TiTaMo2 [P4mm, tetragonal]
functional: PET-OMat-S (machine-learned potential)
unit cell volume (4 atoms): 66.02 Å³

Ca2Pt3AuAl4 [P-4m2, tetragonal]
functional: r2SCAN
unit cell volume: 190.9 Å³
number of atoms in the cell: 10

Sn(SO4)2 [P21/c]
functional: r2SCAN
unit cell volume (44 atoms): 582.1 Å³

Cr2NiIr5 [I4/mmm, tetragonal]
functional: r2SCAN
unit cell volume: 215.1 Å³
number of atoms in the cell: 16
volume per atom: 13.44 Å³

Ir8Pd3Hg3CdGa3Al6 [Pmm2]
functional: r2SCAN
unit cell volume (24 atoms): 363.4 Å³

FeRu3Pt4 [I4/mmm, tetragonal]
functional: MACE-MPA-0 (machine-learned potential)
remark: not the ground state
unit cell volume: 232.9 Å³
number of formula units Z: 2

ε-NbN [P63/mmc]
functional: r2SCAN
unit cell volume (Z = 4): 86.96 Å³

fluorite-type BaF2
functional: vdW-DF-C09
unit cell volume: 227.9 Å³
number of formula units Z: 4
volume per atom: 18.99 Å³

RuAuNi4Si6 [Pmm2, orthorhombic]
functional: SevenNet-l3i5 (machine-learned potential)
unit cell volume (Z = 1): 150.7 Å³
volume per atom: 12.56 Å³

Cu [Fm-3m]
functional: GFN1-xTB (tight binding)
unit cell volume (4 atoms): 55.96 Å³

Cs2CuNbSe4 [Fddd]
functional: r2SCAN+rVV10
unit cell volume (Z = 8): 2110 Å³

HfZrO4 [P-421m, tetragonal]
functional: BLYP
unit cell volume: 159.7 Å³
number of atoms in the cell: 12

Al2NP [P-4m2, tetragonal]
functional: MACE-MPA-0 (machine-learned potential)
unit cell volume: 59.06 Å³
number of atoms in the cell: 4

Ba2NiH4 [C2/c]
functional: r2SCAN
unit cell volume: 992.3 Å³
number of atoms in the cell: 56

Y3C4 [P4/mnc, tetragonal]
functional: r2SCAN
unit cell volume (Z = 10): 1054 Å³

PtAu3 [C2/m, monoclinic]
functional: HISS
unit cell volume: 134.6 Å³
number of formula units Z: 2

CuAl5Te8 [C2]
functional: r2SCAN+rVV10
unit cell volume: 843.6 Å³
number of formula units Z: 2

Sc3Co6ZnIn2 [C2/m, monoclinic]
functional: HSE06
unit cell volume: 337.4 Å³
number of formula units Z: 2
volume per atom: 14.06 Å³

Nb5Se4 [I4/m, tetragonal]
functional: r2SCAN
unit cell volume: 341.0 Å³
number of atoms in the cell: 18

BeZnSn2As4 [I-42m, tetragonal]
functional: PET-OMAD-S (machine-learned potential)
unit cell volume: 375.5 Å³
number of atoms in the cell: 16

AgZn2InTe4 [I-4, tetragonal]
functional: r2SCAN+rVV10
unit cell volume (Z = 2): 489.8 Å³

RbYSe2 [P63/mmc, hexagonal]
functional: r2SCAN
unit cell volume: 245.6 Å³
number of atoms in the cell: 8

CuGaS2 [R3m]
functional: LDA
unit cell volume (hexagonal axes, 12 atoms): 200.6 Å³

Ga2AlAsSb2 [Imm2, orthorhombic]
functional: r2SCAN-L
unit cell volume (Z = 2): 323.1 Å³